DFT results

crystal & space group & case & theory & remark & result & measured \\
\hline
amorphous Fe$_{77}$B$_{13}$Nb$_{10}$ & - & - & DFT (r2SCAN) & a learned potential made the glass & harmonic heat capacity (100 K) 0.227 J/(g K); harmonic heat capacity (150 K) 0.313 J/(g K); harmonic heat capacity (200 K) 0.361 J/(g K); harmonic heat capacity (250 K) 0.390 J/(g K); harmonic heat capacity (300 K) 0.409 J/(g K); harmonic heat capacity (400 K) 0.429 J/(g K) & - \\
Rb$_{4}$NiSbCl$_{12}$ & Cmmm, #65 & - & hybrid DFT (HSE06) & - & sizes of the largest moments within atomic spheres (Ni) 1.08 μB & - \\
Ba3LaZnWReO12 & R3m & - & DFT (r2SCAN) & - & formation energy -2.68 eV per atom & - \\
SiBr4 & I-42m & at 2 GPa & GW (G0W0 from PBEsol) & - & computed band gap 6.43 eV & - \\
C$_{12}$H$_{12}$Cu$_{2}$N$_{8}$ & P2$_{1}$/c, #14 & - & r2SCAN+rVV10 & - & field gradient Vzz (Cu) 14.0 ×10²¹ V/m²; field gradient's asymmetry (Cu) 0.03; quadrupole coupling size (Cu) 74.6 MHz; highest NQR line (Cu) 37.3 MHz & - \\
La6Mg23Bi & Fm-3m & - & DFT (r2SCAN) & - & computed band gap with spin-orbit coupling 0.00 eV & - \\
Y$_{4}$Zr$_{3}$O$_{12}$ & P$\bar{1}$, #2 & Y self-interstitial ($\mathrm{Y_{i}}$) & hybrid DFT (HSE06) & - & transition level above valence band (+3/+2) 4.35 eV; transition level below conduction band (+3/+2) 1.48 eV & - \\
Ba$_{2}$CaC$_{6}$O$_{6}$N$_{6}$ & R$\bar{3}$, #148 & absolute temperature 600 K & DFT (r2SCAN) & - & lattice thermal conductivity (a) 1.6 W/(m K); lattice thermal conductivity (b) 1.6 W/(m K); lattice thermal conductivity (c) 1.2 W/(m K) & - \\
Ga3AlN4 & Amm2 & +3% uniaxial strain along [001], other dimensions held & DFT (LDA) & - & computed band gap 2.10 eV & Al0.25Ga0.75N (alloy, amorphous): optical gap = 4.1 eV (film, from transmission cutoff near 300 nm, UV-visible transmission) \\
Sr3Ga2As4 & C2/c & - & r2SCAN+SOC & - & undoped Seebeck coefficient (600 K) 164 μV/K; undoped Seebeck coefficient (900 K) 175 μV/K & - \\
RbGeH$_{3}$ (germylrubidium) & P2$_{1}$/m, #11 & - & DFT (r2SCAN) & - & computed band gap 2.71 eV & - \\
Hf3Se & Cmcm & (010) surface & DFT (r2SCAN) & - & work function 3.89 eV & - \\
CoU$_{2}$O$_{6}$ & P321, #150 & absolute temperature 300 K & r2SCAN+U & - & lattice thermal conductivity within one 100 nm grain (a) 2.9 W/(m K); lattice thermal conductivity within one 100 nm grain (b) 2.9 W/(m K); lattice thermal conductivity within one 100 nm grain (c) 4.2 W/(m K) & - \\
Mo$_{3}$Ag & P2/m, #10 & - & DFT (r2SCAN) & - & formation energy 0.40 eV per atom & - \\
ScGe$_{2}$ (scandium digermanide) & Cmcm, #63 & - & DFT (r2SCAN) & - & mean linear thermal expansion (1000 K) 15.2 ppm/K & - \\
Y$_{2}$Ni$_{3}$RhSi$_{4}$ & P$\bar{4}$m2, #115 & - & DFT (r2SCAN) & - & elastic constant (C11) 261 GPa; elastic constant (C12) 79.9 GPa; elastic constant (C13) 121 GPa; elastic constant (C33) 241 GPa; elastic constant (C44) 100 GPa; elastic constant (C66) 76.1 GPa & - \\